First-principles data

| Compound | Space group | System | Method | Remark | Result |
|---|---|---|---|---|---|
| hexagonal Hf4MoN3 | P63/mmc | - | mBEEF | - | computed Eg 0.00 eV |
| tetragonal ScZr3Pd12 | P4/mmm | Pd-site In (In_Pd) (site 4 of 5), site fraction 1/24 | DFT-r2SCAN | - | lattice parameter a 4.010 Å; cell parameter along the c axis 16.06 Å; mean dopant-site bond length (CN = 12) 2.885 Å; relative change in volume per atom 1.574 % |
| monoclinic Ca2HgBr6 | C2/m | sheet, 2L | r2SCAN+D3(BJ)-ATM | - | cleaving energy 0.16 J/m² |
| monoclinic PbSn3S4 | Pm | - | r2SCAN+rVV10 | - | convex hull distance ΔE_hull 17 meV/atom; atomization energy per atom 3.77 eV per atom; density 5.85 g cm⁻³; E_form (SOC) -0.508 eV per atom |
| cubic ScFeRh2 | Fm-3m | - | DFT-r2SCAN | - | average atomic basin volume of scandium from Bader analysis 9.3 Å3; average atomic basin volume of iron from Bader analysis 11.9 Å3; average atomic basin volume of rhodium from Bader analysis 19.1 Å3 |
| C8H4O4Sn | C2 | - | DFT-HSE06 | - | computed Eg 3.42 eV |
| NaCeP2Se6 | P21/c | - | DFT-r2SCAN | - | cohesive energy per atom 3.63 eV per atom |
| monoclinic FeIr3 | C2/m | 193Ir Mössbauer spectrum | DFT-r2SCAN | - | mean isomer shift δ with respect to metallic iridium 0.32 mm/s |
| orthorhombic V6Cr5Fe | Immm | - | DFT-r2SCAN | - | ΔHf -0.02 eV per atom |
| tetragonal AgBi4F13 | I-4 | Bi-site Zr (Zr_Bi) | r2SCAN with HSE06 band edges | - | ZPL energy for hole capture by the 0 charge state 4.12 eV; reorganisation energy λ for hole capture by a centre of charge 0 2.06 eV; mean phonon energy ħω for hole capture at q = 0 31 meV; Huang–Rhys factor S (lower bound, hole capture, q = 0) 67.4; classical activation barrier to radiationless hole capture at a centre of charge 0 0.51 eV; photoluminescence peak energy for radiative recombination of a valence-band hole with the defect in charge state 0 2.06 eV |
| tetragonal Ti3Ge | I-4 | - | DFT-r2SCAN | - | pressure shift rate of the highest-frequency vibrational mode 3.9 cm-1/GPa; Gruneisen parameter of the highest phonon mode 1.61; min. Grüneisen γ (modes ≥ 50 cm-1) -0.1; K0 127 GPa |
| orthorhombic Cs2KTiF6 (001) surface | Immm | top layer KTiF4, then F, from the bulk band edges | r2SCAN+U | - | CBM depth below vacuum 1.19 eV |
| orthorhombic ZrI2Cl | Ama2 | - | r2SCAN+rVV10 | doubtful: the cell's symmetry or starting geometry may have kept it from a lower structure | computed Eg 0.00 eV |
| amorphous Al75Si10Y10Sc5 oxide | - | - | a learned potential | - | density 3.201 g cm⁻³; number density (ρN) 83.338 atoms/nm³; average coordination number of the cations 4.693 |
| tetragonal BaMg2InGa | I4mm | - | DFT-r2SCAN | - | bare intraband plasma frequency ħω_p 4.58 eV; lowest principal unscreened plasma frequency 4.19 eV; lowest volume plasmon energy Ep 10.58 eV; plasmonic FOM (−Re ε/Im ε) at 633 nm 0.30; solar absorptivity of the opaque material 43 %; daylight transmission at 10 nm thickness 29 % |
| orthorhombic CrAg2 | Cmcm | in the CrPt2 lattice | DFT-PBEsol | - | net spin moment 1.23 μB per atom |